Simulation summary

anatase-type SnO2 [I41/amd] by revTPSS → unit cell volume (12 atoms) 166.9 Å³
SnLa6S4 [Cmcm] by r2SCAN+rVV10 → volume of the conventional unit cell 1239 Å³, number of formula units Z 4
AuLi7N2 [Cmmm] by r2SCAN → unit cell volume (Z = 2) 255.0 Å³
Th3Si2 [P4/mbm] by HSE06 → volume of the conventional unit cell 258.0 Å³, number of formula units Z 2
w-BN [P6_3mc] by r2SCAN → unit cell volume (4 atoms) 23.65 Å³
GaSbBP3 [P3m1] by PET-OMat-S (machine-learned potential) → unit cell volume (Z = 1) 119.9 Å³
SrSF [C2/m] by r2SCAN → conventional cell volume (12 atoms) 234.7 Å³
Co4FeNi5 [P4/mmm] by PBEsol → volume of the conventional unit cell 106.7 Å³, number of atoms in the cell 10, volume per atom 10.67 Å³